| crystal | space group | theory | Seebeck tensor component Saa at 900 K without doping [uV/K] | Seebeck coefficient along c at zero doping and T = 900 K [uV/K] |
|---|---|---|---|---|
| HgCd2O3 | R-3m | HSE06+SOC | -392 | -568 |